Computed values

## Fe2Ni8Ge (space group C2/m), (51-1) surface
r2SCAN meta-GGA results
work function Φ: 4.9 eV

## Cs₅H₄Br (space group No. 12)
HSE06 hybrid DFT results
calculated smallest direct gap: 3.855 eV